[DFT-PBEsol] CuCd3Zn4O8 (copper cadmium zinc oxide) (space group Cm, #8): conventional cell volume (32 atoms) = 419.6 Å³
[PET-OMat-S (machine-learned potential)] LiGa (space group Fd-3m): conventional cell volume (Z = 8) = 241.5 Å³
[DFT-r2SCAN] LaBN2 (space group R-3m, #166): conventional cell volume (hexagonal axes) = 201.6 Å³, number of formula units Z = 3, volume per atom = 16.80 Å³
[MACE-MPA-0 (machine-learned potential)] CsRbAgInBr6 (space group F-43m, #216): conventional cell volume (40 atoms) = 1404 Å³, volume per atom = 35.10 Å³
[r2SCAN+D3(BJ)-ATM] YGaF6 (yttrium gallium fluoride) (space group Fm-3m, #225): conventional cell volume = 531.7 Å³, number of formula units Z = 4, volume per atom = 16.62 Å³
[DFT-r2SCAN] Ca2MnCrO6 (space group P21/c): conventional cell volume (Z = 2) = 206.6 Å³
[DFT-r2SCAN] CaMgPd (space group Pnma): conventional cell volume (12 atoms) = 268.2 Å³, volume per atom = 22.35 Å³
[DFT-PBE] BaPbAl4Te8 (space group P422): conventional cell volume (14 atoms) = 483.3 Å³
[DFT-r2SCAN] Sr3Al2O6 (tristrontium aluminate) (space group R3, #146): conventional cell volume (hexagonal axes, Z = 9) = 1525 Å³
[DFT-r2SCAN] NbMoO5 (niobium molybdenum oxide) (space group P-1, #2): conventional cell volume (14 atoms) = 188.9 Å³
[PET-OMAD-S (machine-learned potential)] InSb4Al2N7 (space group R3m, #160): conventional cell volume (hexagonal axes, Z = 3) = 668.3 Å³
[SevenNet-0 (machine-learned potential)] La5IrGa2 intermetallic (space group Pbam, #55): conventional cell volume (16 atoms) = 478.1 Å³, volume per atom = 29.88 Å³